DFT results

eta-AuSn4 (Ccce) | PBE | unit cell volume (Z = 4) 526.7 Å³